Simulation summary

Calculations on Zr5Pt3 in P63/mcm with r2SCAN meta-GGA yield a modulus of elasticity in shear of 43 GPa and a Young's modulus of 118 GPa. With r2SCAN+rVV10, we obtain for Ta2Te3S in P-1 a modulus of elasticity in shear of 23.2 GPa, a Young's modulus of 58.3 GPa, a Poisson's ratio ν of 0.25, a volumetric mass density of 8.45 g/cc, a K of 33.7 GPa and a universal anisotropy index A^U of 3.8. Calculations on YMg16Al12 in I-43m with r2SCAN meta-GGA yield a modulus of elasticity in shear of 24.4 GPa, a Young's modulus of 64.0 GPa, a Poisson's ratio ν of 0.31, a volumetric mass density of 2.32 g/cc, a K of 56.1 GPa and a universal anisotropy index A^U of 0.39. With r2SCAN meta-GGA, we obtain for Y2Ni2Hg in Cmmm a modulus of elasticity in shear of 33 GPa and a Young's modulus of 89 GPa. With r2SCAN meta-GGA, we obtain for B2PS in P-3m1 a modulus of elasticity in shear of 46 GPa and a Young's modulus of 109 GPa. With r2SCAN meta-GGA, we obtain for Gd2SiO5 in P21/c a modulus of elasticity in shear of 57.7 GPa, a Young's modulus of 152 GPa, a Poisson's ratio ν of 0.32, a volumetric mass density of 6.77 g/cc, a K of 133 GPa and a universal anisotropy index A^U of 1.3. When Gd2SiO5 (P21/c) is measured, the density is 6.7 g/cm³ (GSO scintillator). Calculations on Co1 Mg1 Sc1 Y1 in P4mm with r2SCAN meta-GGA yield a modulus of elasticity in shear of 37.7 GPa, a Young's modulus of 93.0 GPa, a Poisson's ratio ν of 0.23, a volumetric mass density of 4.14 g/cc, a K of 57.3 GPa and a universal anisotropy index A^U of 0.75. With r2SCAN+rVV10, we obtain for Ge1 Ru1 Sr1 in P4/nmm a modulus of elasticity in shear of 35.9 GPa, a Young's modulus of 87.7 GPa, a Poisson's ratio ν of 0.22, a volumetric mass density of 6.36 g/cc, a K of 43.1 GPa and a universal anisotropy index A^U of 2.0. Calculations on Ba1 Ge1 Na2 O4 in I-42m with r2SCAN meta-GGA yield a modulus of elasticity in shear of 32 GPa and a Young's modulus of 83 GPa. With r2SCAN meta-GGA, we obtain for H5 Os1 Y1 in Cmcm a modulus of elasticity in shear of 52.0 GPa, a Young's modulus of 131 GPa, a Poisson's ratio ν of 0.26, a volumetric mass density of 7.75 g/cc, a K of 91.9 GPa and a universal anisotropy index A^U of 0.57. With r2SCAN meta-GGA, we obtain for Y2Pd2Si3 in Cmcm a modulus of elasticity in shear of 76.4 GPa, a Young's modulus of 190 GPa, a Poisson's ratio ν of 0.25, a volumetric mass density of 6.25 g/cc, a K of 125 GPa and a universal anisotropy index A^U of 0.05. With r2SCAN meta-GGA, we obtain for O6 Sn2 Zr1 in P-31m a modulus of elasticity in shear of 102 GPa, a Young's modulus of 261 GPa, a Poisson's ratio ν of 0.28, a volumetric mass density of 6.41 g/cc, a K of 198 GPa and a universal anisotropy index A^U of 0.48. Calculations on ScMgFe4 in F-43m with r2SCAN meta-GGA yield a modulus of elasticity in shear of 59.8 GPa, a Young's modulus of 151 GPa, a Poisson's ratio ν of 0.26, a volumetric mass density of 5.52 g/cc, a K of 105 GPa and a universal anisotropy index A^U of 0.44. Calculations on Hf2 Sc1 Zn3 in P4/mmm with r2SCAN meta-GGA yield a modulus of elasticity in shear of 49.5 GPa, a Young's modulus of 129 GPa, a Poisson's ratio ν of 0.30, a volumetric mass density of 9.26 g/cc, a K of 109 GPa and a universal anisotropy index A^U of 2.4. With r2SCAN meta-GGA, we obtain for As1 Ca2 I1 in R-3m a modulus of elasticity in shear of 22 GPa and a Young's modulus of 53 GPa. With r2SCAN meta-GGA, we obtain for Ti7Co6 in R-3m a modulus of elasticity in shear of 64.3 GPa, a Young's modulus of 170 GPa, a Poisson's ratio ν of 0.32, a volumetric mass density of 6.65 g/cc, a K of 161 GPa and a universal anisotropy index A^U of 0.82. Calculations on Al2 Fe6 H1 in Fm-3m with r2SCAN meta-GGA yield a modulus of elasticity in shear of 65 GPa and a Young's modulus of 170 GPa. With r2SCAN meta-GGA, we obtain for CuBeGaSe3 in Cm a modulus of elasticity in shear of 38 GPa and a Young's modulus of 97 GPa. Calculations on Rh1 Ta2 Ti1 in P4mm with r2SCAN meta-GGA yield a modulus of elasticity in shear of 63.7 GPa, a Young's modulus of 173 GPa, a Poisson's ratio ν of 0.36, a volumetric mass density of 12.9 g/cc, a K of 201 GPa and a universal anisotropy index A^U of 1.5. With r2SCAN meta-GGA, we obtain for Cu1 Ni4 Pd1 in C2/m a modulus of elasticity in shear of 75.8 GPa, a Young's modulus of 201 GPa, a Poisson's ratio ν of 0.33, a volumetric mass density of 9.75 g/cc, a K of 195 GPa and a universal anisotropy index A^U of 1.0. Calculations on Ca1 Ni5 in P6/mmm with r2SCAN+rVV10 yield a modulus of elasticity in shear of 74 GPa and a Young's modulus of 190 GPa. Calculations on Ge1 Nb2 O6 in C2/c with DFT (PBEsol) yield a modulus of elasticity in shear of 59 GPa and a Young's modulus of 151 GPa. With r2SCAN+U, we obtain for Cr2 Ir1 Mn1 O8 in Cmmm a modulus of elasticity in shear of 110 GPa, a Young's modulus of 285 GPa, a Poisson's ratio ν of 0.30, a volumetric mass density of 6.74 g/cc, a K of 234 GPa and a universal anisotropy index A^U of 2.5. Calculations on Al1 Fe14 W1 in P4/mmm with r2SCAN meta-GGA yield a modulus of elasticity in shear of 70 GPa.